Computed values

compound, symmetry, case, theory, remark, result
tetragonal Cu2InGaS4, #82, "Mg-on-Cu substitution (Mg_Cu), growth environment most conducive to this defect, lattice site 2c (0, 0.5, 0.25)", r2SCAN with HSE06 band edges, -, ΔE_f(q = +1) with the Fermi energy at the VBM -0.51 eV; ΔE_f(q = 0) with the Fermi energy at the VBM 1.14 eV
BaGa2Ge2O8, P21/c, "K on Ba's site, in the growth that favours it most", r2SCAN with HSE06 band edges, further charges may be stable, ΔE_f(q = +1) with the Fermi energy at the VBM 2.87 eV; ΔE_f(q = 0) with the Fermi energy at the VBM 2.00 eV; ΔE_f(q = -1) with the Fermi energy at the VBM 3.60 eV
zincblende zinc(II) sulfide, -, "Sb-on-S substitution (Sb_S), growth conditions giving the lowest defect formation energy", r2SCAN with HSE06 band edges, -, ΔE_f(q = +3) with the Fermi energy at the VBM 0.93 eV; ΔE_f(q = +2) with the Fermi energy at the VBM 0.57 eV; ΔE_f(q = +1) with the Fermi energy at the VBM 0.85 eV; ΔE_f(q = 0) with the Fermi energy at the VBM 1.75 eV; ΔE_f(q = -1) with the Fermi energy at the VBM 3.38 eV
triclinic Ge7Si25, #1, "Ge vacancy defect (Vac_Ge), lattice site 1a (1.0 0.99 0.25), growth environment most favourable for its incorporation", r2SCAN with HSE06 band edges, further charges may be stable, ΔE_f(q = +2) with the Fermi energy at the VBM 4.75 eV; ΔE_f(q = -1) with the Fermi energy at the VBM 4.22 eV; ΔE_f(q = -2) with the Fermi energy at the VBM 5.15 eV; ΔE_f(q = -3) with the Fermi energy at the VBM 6.67 eV
NaCa2Si3O8(OH), P-1, "F on O's site, site 2i at 0.37 0.71 0.35, in the growth that favours it most", r2SCAN with HSE06 band edges, -, ΔE_f(q = +1) with the Fermi energy at the VBM -2.07 eV; ΔE_f(q = 0) with the Fermi energy at the VBM 3.81 eV; ΔE_f(q = -1) with the Fermi energy at the VBM 8.48 eV
monoclinic C6H5Cl2NaO4S, #14, "C vacancy defect (Vac_C), defect on 4e at 0.42, 0.07, 0.75, at the chemical potentials of the phases the host would decompose to", r2SCAN+rVV10 with HSE06 band edges, further charges may be stable, ΔE_f(q = +1) with the Fermi energy at the VBM 0.24 eV; ΔE_f(q = 0) with the Fermi energy at the VBM 0.62 eV
tetragonal KCdSb, #129, "interstitial K (K_i), growth conditions giving the lowest defect formation energy", r2SCAN+rVV10 with HSE06 band edges, -, ΔE_f(q = +1) with the Fermi energy at the VBM 0.92 eV; ΔE_f(q = 0) with the Fermi energy at the VBM 1.28 eV
rhombohedral Ga3AlO6, #148, "Ga antisite on the Al site (Ga_Al), growth conditions giving the lowest defect formation energy", r2SCAN with HSE06 band edges, -, ΔE_f(q = 0) with the Fermi energy at the VBM 0.12 eV